Computed values

formula & symmetry & functional & remark & result \\
\hline
tetragonal antiperovskite Cr$_{3}$AsN & - & r²SCAN & - & net magnetic moment 1.07 μB/formula unit \\
monoclinic gallium arsenate & C2/m & r2SCAN+U & - & total spin moment per formula unit 0.00 μB \\
orthorhombic Ni$_{2}$Co$_{4}$TaTi & Pmm2 & r²SCAN & doubtful; another spin order may be lower & total spin moment 2.68 μB/formula unit \\
rock-salt scandium bismuthide & Fm$\bar{3}$m & r²SCAN & - & total magnetic moment 0.00 μB per formula unit \\
monoclinic BaRa$_{2}$PoO$_{6}$ & C2/m & HSE & - & total magnetic moment per formula unit 0.00 μB \\
Sc5C3As & Cmcm & r²SCAN & the magnetic order is undecided & net moment 1.00 μB/formula unit \\
orthorhombic NiRhCoAl & Pmmm & PBEsol+SOC & another spin order may be lower & magnetic moment per formula unit 2.01 μB \\
cubic FeCo & Pm$\bar{3}$m & GGA-PBE & - & total magnetic moment 4.44 μB per formula unit \\
rhombohedral Au$_{3}$GdO$_{6}$ & R$\bar{3}$ & r²SCAN & the magnetic order is undecided & net magnetic moment 7.0 μB/formula unit \\
Ca4(SH)(OH)7 & P3m1 & r2SCAN+rVV10 & - & net magnetic moment 0.00 μB per formula unit \\
orthorhombic Cu$_{2}$Sc$_{2}$Si$_{3}$ & Cmcm & r²SCAN & - & total magnetic moment 0.00 μB/formula unit \\
cubic ZnIn2S4 & Fd-3m & r2SCAN+rVV10 & - & total spin moment per formula unit 0.00 μB \\
hexagonal Pt$_{2}$Ba & P6/mmm & r2SCAN+rVV10 & - & net moment 0.00 μB per formula unit \\
NaCaMgSbTe & P3m1 & r²SCAN & - & magnetic moment per formula unit 0.00 μB \\
orthorhombic Sc$_{32}$MgSr$_{15}$O$_{64}$ & Fmm2 & r²SCAN & - & net magnetic moment 0.00 μB per formula unit \\
Ca2TlIn3 & P3m1 & r²SCAN & - & magnetic moment 0.00 μB/formula unit \\